DFT results

[DFT-r2SCAN] Al2AsGa3Sb4 in No. 44, +1.5% uniaxial deformation along [010]: min. optical phonon freq. at Γ (imag. as negative) = 49.13 cm⁻¹
[DFT-r2SCAN] half-Heusler CoHfSb: electron density-of-states effective mass = 3.7 m_e, effective density of states in the conduction band at 300 K = 1.8e+20 per cm³, energy offset of the second conduction band from the first = 1.10 eV, mh* = 1.2 m_e, hole density-of-states effective mass = 6.5 m_e, hole effective density of states (Nv) at 300 K = 4.2e+20 per cm³
[mBEEF] As4Ga2MgSn in No. 121, Ge-on-Ga substitution, 1/8 substitution (remark: doubtful: it includes the strain energy of another functional's geometry): substitutional energy = 1.31 eV
[r2SCAN+rVV10] C13H21NO2S2 in No. 4: electron effective mass along the a axis = 3.6 m_e, me* along b = 14 m_e
[DFT-HSE06] Si2N2O in Cmc21, B on Si's site next to B on Si's site (remark: the host may rearrange around B_Si–B_Si(0)): binding energy of the complex ((B_Si–B_Si)^× formed from B_Si^× + B_Si^×, energy cost of separating the pair) = 1.26 eV
[r2SCAN+rVV10] C20H15BrO3S in No. 4: me* along b = 28 m_e, electron mass 12° off the c-axis = 50 m_e
[DFT-r2SCAN] K2SnS3 (potassium trithiostannate) in No. 2: atomic volume = 30.2 Å³/atom
[DFT-r2SCAN] Bi2NbTi5 in No. 115, (001) facet, outermost layer a half-occupied layer of Ti, subsurface Bi: surface energy = 1.41 J/m²
[PET-OMAD-S+D3(BJ) (machine-learned potential)] NaTe in No. 12: atomic volume = 26.9 Å³/atom
[r2SCAN+rVV10 with HSE06 band edges] Al2As4Ba2Ca in No. 12, O-on-As substitution, Wyckoff 4i, at 0.47 0 0.25 in direct coordinates: (+1/0) thermodynamic transition level above the valence band edge = 0.82 eV, (+1/0) thermodynamic transition level below the conduction band edge = 0.02 eV
[r2SCAN+rVV10] GeHfS3 in No. 62: convex hull distance ΔE_hull = 5 meV atom⁻¹, energy of cohesion = 5.19 eV/atom, density = 5.02 g/cm^3, formation energy with SOC = -1.196 eV/atom
[r2SCAN+rVV10] C12H10Cl2CsN2O4 in No. 2: Cs 5p electron count per atom (filled states) = 6.0, Cs 5p-band center vs. VBM (occupied states) = -6.82 eV, C 2p electron count per atom (filled states) = 2.5, C 2p-band center vs. VBM (occupied states) = -5.64 eV, O 2p electron count per atom (filled states) = 4.7, O 2p-band center vs. VBM (occupied states) = -3.96 eV
[DFT-HSE06] Mo0.857W0.143Se2 in No. 160, randomly substituted solid solution: energy of the lowest conduction band near the k-point (0.33, 0.33, 0.25) above the valence-band top = 1.52 eV
[revPBE+D3] B20 manganese monosilicide: lattice parameter a = 4.449 Å; vs observed: a = 4.548 Å (B20 (FeSi type))
[r2SCAN+rVV10] AuK3P2Rb2 in No. 194: Vzz at the Rb nucleus = -1.26 ×10²¹ V/m², ηQ(Rb) = 0.00, absolute value of the nuclear quadrupole coupling constant of rubidium = 4.07 MHz, max. NQR freq. (Rb) = 2.04 MHz, Vzz at the P nucleus = 2.47 ×10²¹ V/m², ηQ(P) = 0.00
[DFT-r2SCAN] AuIn2La6 in No. 189: mean Bader basin volume V_Bader of La = 30.1 Å^3, mean Bader basin volume V_Bader of Au = 34.3 Å^3, mean Bader basin volume V_Bader of In = 40.0 Å^3
[DFT-r2SCAN] AuBaGeSi2Sr in No. 69: Vzz at the Si nucleus = 2.08 ×10²¹ V/m², ηQ(Si) = 0.23
[GW (G0W0 from r2SCAN)] Al7GaN8 in No. 8: quasiparticle weight at the valence band maximum = 0.80, quasiparticle residue at the bottom of the conduction band = 0.83, calculated band gap including spin-orbit coupling = 5.91 eV
[DFT-r2SCAN] Mg4Pd2Sc5 in No. 55: mean net atomic charge of Sc from Bader analysis = 1.16 e, mean net atomic charge of Mg from Bader analysis = 0.03 e, mean net atomic charge of Pd from Bader analysis = -2.96 e
[r2SCAN+rVV10] Cl6Hg2LiNa in No. 148: calculated minimum direct band gap with spin-orbit coupling = 3.05 eV
[r2SCAN+U] Ac3FeO6 in No. 36: site-projected magnetic moment of Fe = 3.75 Bohr magnetons
[r2SCAN+U+rVV10] CoCl2·6H2O in No. 12: convex hull distance ΔE_hull = 0.0 meV atom⁻¹, density = 2.04 g/cm^3; vs observed: density = 1.924 g/cm³ (298 K)
[r2SCAN+U] Ag3Ni3TeO8 in C2/m: total spin magnetic moment with spin-orbit coupling = 1.27 μB per formula unit
[DFT-r2SCAN] Ba2In3Sn2 in C2/m: stiffness coefficient c44 = 23.6 GPa, stiffness coefficient c55 = 16.7 GPa, stiffness coefficient c66 = 34.4 GPa, stiffness coefficient c15 = -5.3 GPa, stiffness coefficient c25 = -4.8 GPa, stiffness coefficient c35 = 0.2 GPa